Q: What does PBEsol give for hexagonal NaSrBr$_{3}$ (sodium strontium bromide) in P6$_{3}$mc, #186?
A: The maximum longitudinal piezoelectric stress coefficient is 0.18 C/m², the hydrostatic piezoelectric coefficient d$_{h}$ is 11.1 pC/N, the maximum electromechanical coupling coefficient k_t² is 2.1 %, the lowest principal piezoelectric d coefficient (E ∥ polar axis) is 0.8 pC/N, the largest squared coupling factor of the thickness-shear mode is 0.2 % and the maximum effective transverse piezoelectric coefficient e$_{31}$,f is 0.13 C/m².